Calculated properties

At the r²SCAN level, BaRuSi (space group No. 129) shows a mean Bader atomic volume of barium of 40.4 Å3, a mean Bader atomic volume of ruthenium of 20.6 Å3 and a mean Bader atomic volume of silicon of 28.5 Å3.